Calculated properties

tetragonal Sn(100) deposited on tetragonal InGaAs$_2$(100) [zincblende (110)] was studied in r2SCAN+rVV10 (remark: this method failed a lab check: work of separation), where its work of separation equals 0.711 J/m². Na$_3$Ni(AsO$_4$)(CO$_3$) (P2$_1$/m, No. 11) was studied in r2SCAN+U shifted to the HSE06 gap, where its onset of direct absorption at 1 per μm equals 5.61 eV, its calculated onset above band gap equals 0.40 eV, its onset of direct absorption at 10 per μm equals 5.81 eV, its direct absorption at 589 nm equals 0.00 per μm and its efficiency of an ideal solar cell 0.5 μm thick by direct absorption equals 0.0 %. The 99Ru Mössbauer spectrum of Cr$_2$Ru$_3$Rh$_4$ (P$\bar{1}$, No. 2) was studied in r²SCAN, where its mean isomer shift against Ru metal equals -0.01 mm/s. Within PBE0, a defect pair of In-site Ga and an In-site vacancy (GaIn–VIn) in bixbyite In$_2$O$_3$ (remark: Ga_In–v_In(+2) can rearrange into a lower defect; the host may rearrange around Ga_In–v_In(+2); the host may rearrange around Ga_In–v_In(+1)) is found to have a transition level above valence band (+2/+1) of 0.93 eV. The (110) surface of HfSi2O6 (C2/c) (ending in O over HfO, from the bulk band edges) was studied in HSE, where its surface ionization energy equals 8.25 eV. La$_5$Pd$_2$In$_{19}$ (P4/mmm, No. 123) was studied in r²SCAN, where its states at the Fermi level equals 0.42 per eV per atom. Within r²SCAN, CrGe$_2$ (Pnma, No. 62) is found to have an elastic constant (C44) of 88.1 GPa, an elastic constant (C55) of 81.2 GPa and an elastic constant (C66) of 83.9 GPa. wurtzite InN (P6$_3$mc, No. 186) was studied in r2SCAN+D3, where its bulk modulus equals 143 GPa. Measurements on it find a bulk modulus of 144 GPa (wurtzite, X-ray diffraction). Within HSE06 + spin-orbit coupling, an Al$_{0.5}$Ga$_{0.5}$As/Al$_{0.9375}$Ga$_{0.0625}$As$_{0.9375}$P$_{0.0625}$ heterostructure grown on Al$_{0.5}$Ga$_{0.5}$As(001) is found to have an electron barrier from the first layer into the second of -0.258 eV, a hole barrier from the first layer into the second of 0.276 eV, a calculated first layer's gap of 1.96 eV and a calculated second layer's gap of 1.97 eV. Ce$_3$AsS$_5$Cl$_2$ (Cc, No. 9) was studied in r²SCAN, where its electrons per atom (filled shells, Ce 5d) equals 1.6, its electrons per atom (filled shells, Ce 4f) equals 1.2, its band centre from the valence band top (filled shells, Ce 4f) equals -0.30 eV, its electrons per atom (filled shells, As 4s) equals 1.7, its band centre from the valence band top (filled shells, As 4s) equals -11.46 eV and its electrons per atom (filled shells, As 4p) equals 2.7. Within r2SCAN+rVV10, Zr$_{0.48}$Al$_{0.31}$Hf$_{0.21}$O$_{1.85}$ glass (remark: a learned potential made the glass) is found to have a harmonic heat capacity (500 K) of 0.523 J/(g K) and a harmonic heat capacity (600 K) of 0.544 J/(g K). Ba2LiMgAu4Zn4 (C2/m) was studied in PET-OMat-S (machine-learned potential), where its lowest optical phonon at the zone centre (negative if imaginary) equals 37.80 cm⁻¹.